Within HSE, tetragonal ZnRb₂SiTe₄ (I4̄2m) (remark: without LO-TO splitting) is found to have a top zone-centre optical mode of 366 cm⁻¹.
scheelite-type barium molybdate(VI) was studied in r2SCAN0, where its calculated E_g^dir equals 6.86 eV. Experimentally, it has an optical gap of 4.3 eV (scheelite, powder, solid-state synthesis at 900 C, crystallite size 154 nm, UV-Vis absorption).
monoclinic C₁₀H₁₆B₂N₂O₂ (C2/c) was studied in r2SCAN+rVV10, where its ΔE_f equals -0.29 eV atom⁻¹.
Within r²SCAN, tetragonal Ni₁₀YSi₂ (P4/nmm) is found to have a largest sphere-integrated spin magnetic moment of 0.33 Bohr magnetons.